Calculated properties

Formula	Space group	Theory	Result
YAg2Zn4	I4/mmm	r2SCAN meta-GGA	(ρλ)_max (worst transport axis) 15.9 ×10⁻¹⁶ Ω m²
FeCo6Ge3	P21/m, No. 11	r2SCAN meta-GGA	(ρλ)_max (worst transport axis) 21.4 ×10⁻¹⁶ Ω m²; transport spin polarization Pt 94 %
ScRhSn2	Cmcm, No. 63	r2SCAN meta-GGA	(ρλ)_max (worst transport axis) 21.4 ×10⁻¹⁶ Ω m²
Ta3VMo2	P4/mmm	r2SCAN meta-GGA	(ρλ)_max (worst transport axis) 19.6 ×10⁻¹⁶ Ω m²
Ru2Rh3Pt4	C2/m, No. 12	r2SCAN meta-GGA	(ρλ)_max (worst transport axis) 8.25 ×10⁻¹⁶ Ω m²
AgNiTiS3	P21/m, No. 11	r2SCAN meta-GGA	(ρλ)_max (worst transport axis) 102 ×10⁻¹⁶ Ω m²; transport spin polarization Pt -31 %
Li4TaO5	I4/m, No. 87	r2SCAN meta-GGA	(ρλ)_max (worst transport axis) 158 ×10⁻¹⁶ Ω m²; transport spin polarization Pt -100 %
SmFeB4	Pbam, No. 55	r2SCAN meta-GGA	(ρλ)_max (worst transport axis) 45.2 ×10⁻¹⁶ Ω m²; transport spin polarization Pt 59 %
YRu3Si2	P6/mmm, No. 191	r2SCAN meta-GGA	(ρλ)_max (worst transport axis) 23.0 ×10⁻¹⁶ Ω m²; transport spin polarization Pt 3 %
Nb2PdTe5	C2/m, No. 12	r2SCAN+rVV10	(ρλ)_max (worst transport axis) 119 ×10⁻¹⁶ Ω m²
Sc3Ni8Al	R3m, No. 160	r2SCAN meta-GGA	(ρλ)_max (worst transport axis) 17.3 ×10⁻¹⁶ Ω m²
dimagnesium plumbide	Pnma, No. 62	r2SCAN meta-GGA	(ρλ)_max (worst transport axis) 38.4 ×10⁻¹⁶ Ω m²